Computed values

Task: estimate the r²SCAN result for the (10-10) surface plane of hexagonal Zr2InN (P6_3/mmc, no. 194).
Answer: work function φ 3.7 eV

Q: What does r²SCAN give for the (100) surface of Fe2VGa (Fm-3m) (ending in VGa over 2 Fe)?
A: The work function φ is 4.4 eV.

Q: What does PBEsol give for the (21-32) surface plane of hexagonal BaPd3Cu2 (P6/mmm, no. 191)?
A: The work function φ is 3.8 eV.

Q: What does r²SCAN give for As_S in a sheet of WSTe (1 in 12) (remark: doubtful)?
A: The work function φ is 5.2 eV.

Task: estimate the r²SCAN result for the (10-14) surface of Li2SrIn2Ge2 (R-3m).
Answer: work function φ 3.5 eV

Q: What does r²SCAN give for the (001) surface plane of tetragonal Cr2As (P4/nmm, no. 129) (terminated by Cr over As)?
A: The work function φ is 3.8 eV.

Task: estimate the r²SCAN result for the (0001) surface of V5Ge3 (P63/mcm) (ending in half a plane of V over V3Ge3).
Answer: work function φ 3.7 eV

Q: What does r²SCAN give for the (101) surface plane of tetragonal Zr3Te (I-4, no. 82) (terminated by Te over Te and Zr)?
A: The work function φ is 3.8 eV.

Q: What does r²SCAN give for the (100) surface plane of tetragonal CoNbGe2 (P4/nmm, no. 129) (5.5 Å film)?
A: The work function φ is 4.6 eV.

Q: What does LDA give for the (001) surface plane of tetragonal Ba2VO4 (I4/mmm, no. 139) (19.9 Å film) (remark: doubtful)?
A: The work function φ is 1.0 eV.

Q: What does r²SCAN give for the (011) surface plane of orthorhombic Rh6Zn5Si (Immm, no. 71) (terminated by a half-occupied layer of Zn over Rh, Zn and Rh)?
A: The work function φ is 4.3 eV.

Task: estimate the PBEsol result for the (100) surface of Ta2Ru5As (Pbam) (8.1 Å film).
Answer: work function φ 4.3 eV

Task: estimate the r²SCAN result for the (331) surface of Zr2TcCo (Fm-3m).
Answer: work function φ 3.9 eV

Task: estimate the PBEsol+SOC result for the (110) surface plane of cubic MgMnAu2 (Fm-3m, no. 225) (4.5 Å film).
Answer: work function φ 4.2 eV

Task: estimate the r²SCAN result for the (010) surface of K2N2F (C2/m) (5.7 Å film).
Answer: work function φ 1.2 eV

Q: What does r2SCAN+rVV10 give for the (20-1) surface plane of monoclinic Ag3SnSe2S2 (C2, no. 5) (terminated by Ag over S)?
A: The work function φ is 5.5 eV.

Task: estimate the r²SCAN result for the (110) surface plane of cubic Ru2MnAl (Fm-3m, no. 225) (terminated by Ru2MnAl over Ru2MnAl).
Answer: work function φ 4.6 eV

Task: estimate the vdW-DF-C09 result for the (11-20) surface plane of trigonal YGa3Al2 (P-3m1, no. 164) (4.5 Å film).
Answer: work function φ 4.0 eV

Q: What does r2SCAN+SOC give for the (100) surface plane of monoclinic Sn5Se5S (C2/m, no. 12) (12.2 Å film)?
A: The work function φ is 5.3 eV.

Task: estimate the r2SCAN+rVV10 result for the (0001) surface of La3MgBi5 (P63/mcm).
Answer: work function φ 3.9 eV

Task: estimate the r²SCAN result for the (001) surface plane of orthorhombic YMoC2 (Pnma, no. 62) (terminated by C over Mo).
Answer: work function φ 4.4 eV

Task: estimate the r²SCAN result for the (100) surface plane of tetragonal Sc5Rh4Si10 (P4/mbm, no. 127) (terminated by Si over Rh and ScSi2).
Answer: work function φ 4.7 eV

Task: estimate the r²SCAN result for the (010) surface plane of monoclinic Sc2PtSn (P2_1/m, no. 11) (8.8 Å film).
Answer: work function φ 3.8 eV

Q: What does r²SCAN give for the (010) surface of BaAg2In2 (Pnma)?
A: The work function φ is 3.4 eV.

Q: What does EV93 give for the (100) surface plane of tetragonal SrCaAg (I4mm, no. 107) (7.6 Å film) (remark: doubtful: the cells may differ in a second way, such as a distortion that only some of them made, so their differences needn't come from the stated change)?
A: The work function φ is 2.5 eV.

Q: What does PBEsol give for the (010) surface plane of orthorhombic Hf2NbRh2B3 (Cmcm, no. 63)?
A: The work function φ is 4.4 eV.

Q: What does r²SCAN give for the (001) surface plane of orthorhombic Sc2CrIrO8 (Cmmm, no. 65) (terminated by a half-occupied layer of CrO2 over ScO2)?
A: The work function φ is 5.6 eV.

Q: What does r²SCAN give for the (10-11) surface plane of rhombohedral DyGa3 (R-3m, no. 166)?
A: The work function φ is 4.3 eV.

Task: estimate the PBEsol result for the (110) surface plane of tetragonal ZrZn2Al (P4/mmm, no. 123).
Answer: work function φ 4.1 eV

Task: estimate the r²SCAN result for the (10-10) surface plane of C14 ZrOs2 (terminated by Zr2Os over 2 Os).
Answer: work function φ 3.9 eV

Q: What does r²SCAN give for the (100) surface of Sc3ZrO6 (P21/m) (ending in O over O and Zr)?
A: The work function φ is 3.5 eV.

Q: What does r²SCAN give for the (151) surface of Ti2ZnGa3 (Cmmm)?
A: The work function φ is 4.2 eV.